Task: estimate the r2SCAN meta-GGA result for cesium dihydrogen phosphate (CsH2PO4) (P21/m).
Answer: longitudinal speed of sound 3.41 km/s, transverse speed of sound 1.80 km/s and Debye temperature 234 K